DFT results

[r2SCAN+U] cubic Cs2Mo6O19 in Fm-3m: net magnetic moment = 0.00 μB per formula unit
[DFT (r2SCAN)] trigonal MnCo2Ge2 in P-3m1: net magnetic moment = 0.00 μB per formula unit
[DFT-LDA] tetragonal Mn2FeAl in P4/mmm (remark: another spin order may be lower): net magnetic moment = 4.37 μB per formula unit
[DFT (PBEsol)] tetragonal CaRhSi3 in I4mm: net magnetic moment = 0.00 μB per formula unit